formula; symmetry; functional; result
PbS; Cmcm; vdW-DF2; "volume of the unit cell 246.8 Å³; number of formula units Z 4; volume per atom 30.85 Å³"
chromium iron rhodium germanide (CrFeRhGe); F-43m; r2SCAN; "volume of the conventional unit cell 202.2 Å³; number of formula units Z 4"
W3Ir; Pm-3n; PBEsol; "volume of the conventional unit cell 122.8 Å³; number of formula units Z 2; volume per atom 15.35 Å³"
scandium iridium silicide (Sc2Ir3Si5); Ibam; r2SCAN; "cell volume V 629.2 Å³; number of atoms in the cell 40"
barium nickel antimonide (BaNi5Sb3); Cmcm; PBE; "conventional cell volume 669.6 Å³; number of formula units Z 4"
Mn-Fe-Ni compound MnFeNi6; P4/mmm; PBEsol; "unit cell volume (Z = 1) 85.84 Å³; volume per atom 10.73 Å³"
PSbSr2Zn; Cmc21; r2SCAN; "unit cell volume 584.8 Å³; number of atoms in the cell 20"
molybdenum tantalum vanadium carbide (Mo2TaV3C4); P-3m1; mBEEF; "cell volume V 113.4 Å³; number of atoms in the cell 10"
ordered BaZn2Al0.5Ga0.5In; Amm2; BEEF-vdW; "unit cell volume 505.4 Å³; number of atoms in the cell 20"
Co-Cu compound Co4Cu3; R-3m; MEAM (force field); "conventional cell volume (hexagonal axes) 240.2 Å³; number of formula units Z 3; volume per atom 11.44 Å³"
CaCdGeP2; P63mc; MACE-MPA-0+D3(BJ) (machine-learned potential); volume of the unit cell (10 atoms) 227.4 Å³
antifluorite Mg2Pb; -; PBEsol; "cell volume V (Z = 4) 323.3 Å³; volume per atom 26.94 Å³"